First-principles data

Within r2SCAN+rVV10, CsFeF6 (space group R-3m, #166) (remark: another spin order may be lower) is found to have a magnetic moment per formula unit of 3.00 μB.
Within r2SCAN, Na3LiO2 (space group Ibam, #72) is found to have a net magnetisation of 0.00 μB per formula unit.
Sr3MnRuO6 (space group R-3c, #167) was studied in PBE+U (remark: another spin order may be lower), where its magnetic moment equals 3.00 μB/formula unit.
Mg4Te3S (space group P-4m2, #115) was studied in r2SCAN+rVV10, where its total magnetic moment per formula unit equals 0.00 μB.
BaMnZnF6 (space group P312) was studied in mBEEF, where its total spin moment per formula unit equals 5.00 μB.
Within PBEsol, Li2FeO3 (space group Cmc21, #36) is found to have a net magnetic moment of 0.00 μB per formula unit.
Within r2SCAN, Ta2W2B (space group Cmcm, #63) is found to have a total magnetic moment of 0.00 μB/formula unit.
Within r2SCAN+U, CdMn15O4F24 (space group Cm, #8) is found to have a magnetic moment of 0.00 μB per formula unit.
Within r2SCANh, Ti3Sn7O20 (space group Cmmm, #65) is found to have a total spin moment per formula unit of 0.00 μB.
RbTl3Br4 (space group P3m1, #156) was studied in r2SCAN, where its net magnetisation equals 0.00 μB per formula unit.
BaTa5Ni3 (space group Cmme, #67) was studied in r2SCAN (remark: the magnetic order is undecided), where its magnetic moment per formula unit equals 0.43 μB.
Within rev-vdW-DF2, PbVNAs (space group P3m1) (remark: another spin order may be lower) is found to have a total magnetization per formula unit of 1.02 μ_B.